First-principles data

compound & space group & case & theory & remark & result \\
\hline
Sr$_{2}$PdAuN & P4/mmm, no. 123 & - & r2SCAN meta-GGA & - & Sr-4d N(E$_{F}$) per eV per Sr atom 0.36; Pd-4d N(E$_{F}$) per eV per Pd atom 0.47; Au-5d N(E$_{F}$) per eV per Au atom 0.016; N-2p N(E$_{F}$) per eV per N atom 0.53 \\
KTlZnSiTe$_{4}$ & I222, no. 23 & temperature: 300 & Boltzmann equation in PET-MAD, on a structure that the potential relaxed and DFT didn't & - & isotropic average of the lattice thermal conductivity κ$_{l}$ at 300 K from MLP-based BTE calculations 0.39 W/m·K; lattice contribution to the thermal conductivity at 300 K, maximum over all directions (Boltzmann transport, machine-learnt potential) 0.73 W/m·K; LTC in the most thermally resistive direction at 300 K from the phonon Boltzmann equation with MLIP force constants 0.21 W/m·K; max-to-min anisotropy ratio of the phonon thermal conductivity at 300 K from BTE calculations with a machine-learned force field 3.43; mean lattice contribution to the thermal conductivity at 300 K with all elements monoisotopic (Boltzmann equation, machine-learnt potential) 0.40 W/m·K; MLIP-BTE average phonon linewidth normalized by frequency at 300 K 7.46 % \\
Cs$_{3}$Pr$_{2}$PmS$_{6}$ & C2/m, no. 12 & antisite cesium on the praseodymium sublattice (Cs$_{Pr}$) & r2SCAN+rVV10 with HSE06 band edges & further charges may be stable & number of unpaired electrons outside 4f shells in charge state -1 1; number of unpaired electrons outside 4f shells in charge state -2 0.00 \\
V$_{2}$MnRh & P4/mmm, no. 123 & - & r2SCAN meta-GGA & - & net spin moment 0.30 Bohr magnetons per atom \\